- V3Te2Se4 in Cm, -1% uniaxial strain along [010]: PBEsol+DMFT electronic specific-heat coefficient γ 22.113 mJ/(mol K²)
- a-Si0.41Al0.38Ca0.21O0.64N0.64: r2SCAN+rVV10 (remark: a learned potential made the glass) S_vib at T = 300 K 1.62 k_B per atom, ZPVE 94.0 meV/atom
- K3Cr2HfSe6 (potassium chromium hafnium selenide) in C2/m, no. 12: r2SCAN+rVV10 hull distance 28 meV/atom, cohesive energy 4.02 eV atom⁻¹, D(EF) 0.48 per eV per atom, band-structure Sommerfeld coefficient γ_band 13.4 mJ/(mol K²), D_calc 4.94 g cm⁻³, ΔHf (incl. SOC) -1.256 eV atom⁻¹
- intermetallic MgAg2Zn4 in Cm, no. 8: DFT (r2SCAN) hull distance 64 meV/atom, cohesive energy 1.95 eV atom⁻¹, D(EF) 0.23 per eV per atom, band-structure Sommerfeld coefficient γ_band 3.85 mJ/(mol K²), D_calc 7.45 g cm⁻³
- KNa2AuO2 in Pnnm: DFT (r2SCAN) heat capacity Cv at 50 K 40.8 J/(mol K), heat capacity Cv at 100 K 81.0 J/(mol K), heat capacity Cv at 200 K 118.2 J/(mol K), heat capacity Cv at 298 K 132.0 J/(mol K), heat capacity Cv at 600 K 144.6 J/(mol K), heat capacity Cv at 1000 K 147.6 J/(mol K)
- EuRh2As2 (europium rhodium arsenide) in I4/mmm, no. 139: DFT (r2SCAN) hull distance 0.0 meV/atom, cohesive energy 4.68 eV atom⁻¹, D(EF) 0.52 per eV per atom, band-structure Sommerfeld coefficient γ_band 6.20 mJ/(mol K²), D_calc 8.82 g cm⁻³
- intermetallic Mg3V2Al18 in Fd-3m, no. 227: DFT (r2SCAN) heat capacity Cv at 50 K 64 J/(mol K), heat capacity Cv at 100 K 248 J/(mol K), heat capacity Cv at 200 K 444 J/(mol K), heat capacity Cv at 298 K 508 J/(mol K), heat capacity Cv at 600 K 557 J/(mol K), heat capacity Cv at 1000 K 568 J/(mol K)
- intermetallic Rh5PdZn6 in Cmmm, no. 65: DFT (r2SCAN) hull distance 2 meV/atom, cohesive energy 3.82 eV atom⁻¹, D(EF) 0.43 per eV per atom, band-structure Sommerfeld coefficient γ_band 12.1 mJ/(mol K²), D_calc 10.48 g cm⁻³